{"compound": "ZrAuZnGa", "space_group": "Pmmm, no. 47", "method": "DFT-r2SCAN", "elastic constant (C11) [GPa]": 189, "elastic constant (C12) [GPa]": 106, "elastic constant (C13) [GPa]": 101, "elastic constant (C22) [GPa]": 171, "elastic constant (C23) [GPa]": 86.4, "elastic constant (C33) [GPa]": 172}